DFT results

hybrid DFT (HSE06) predicts that Lu₂GeO₅ (#14) has a computed Eg^dir of 5.47 eV, a bandgap calculated with spin–orbit coupling (SOC) of 5.46 eV and a computed SOC-corrected minimum direct gap of 5.46 eV.
r2SCAN+rVV10 gives Fr₂HfSe₃ (#63) a computed Eg^dir of 1.95 eV, a bandgap calculated with spin–orbit coupling (SOC) of 1.92 eV and a computed SOC-corrected minimum direct gap of 1.92 eV.
Experiment gives HgIn2Te4 (phase not stated) a smallest direct gap of 0.94 eV. hybrid DFT (HSE06) predicts that HgIn₂Te₄ (#146) has a computed Eg^dir of 1.54 eV.
hybrid DFT (HSE06) predicts that C₁₅H₁₉CoO (#2) has a computed Eg^dir of 3.88 eV and a bandgap calculated with spin–orbit coupling (SOC) of 3.86 eV.
hybrid DFT (HSE06) gives Sr₂HfTe₄ (#55) a computed Eg^dir of 1.01 eV.
hybrid DFT (HSE06) gives Rb₃Cl₂F (#71) a computed Eg^dir of 6.31 eV and a bandgap calculated with spin–orbit coupling (SOC) of 6.28 eV.
hybrid DFT (HSE06) gives Fr₂NpBr₆ (#225) a computed Eg^dir of 3.30 eV.
hybrid DFT (HSE06) gives C₁₆H₁₀BrFO (#2) a computed Eg^dir of 3.03 eV and a bandgap calculated with spin–orbit coupling (SOC) of 3.01 eV.
DFT (r2SCAN) gives LiPbPO₄ (#33) a computed Eg^dir of 4.29 eV and a bandgap calculated with spin–orbit coupling (SOC) of 3.64 eV.
hybrid DFT (HSE06) gives TlClO4 (Pnma) a computed Eg^dir of 6.47 eV, a bandgap calculated with spin–orbit coupling (SOC) of 5.95 eV and a computed SOC-corrected minimum direct gap of 6.14 eV.
hybrid DFT (HSE06) gives LaBiSbI₃ (#143) a computed Eg^dir of 1.45 eV and a bandgap calculated with spin–orbit coupling (SOC) of 0.48 eV.
hybrid DFT (HSE06) gives MgBeTe₂ (#156) a computed Eg^dir of 2.63 eV.
DFT (r2SCAN) gives CuCd2GaTe4 (I-42m) a computed Eg^dir of 0.76 eV.
hybrid DFT (HSE06) gives K2PrSmS4 (P2/m) (remark: 4f levels left out) a computed Eg^dir of 3.12 eV.
hybrid DFT (HSE06) predicts that PrBi₂O₄Br (#123) (remark: 4f levels left out) has a computed Eg^dir of 2.75 eV.
hybrid DFT (HSE06) predicts that Sr₂YNi₂AlO₇ (#46) has a computed Eg^dir of 3.23 eV.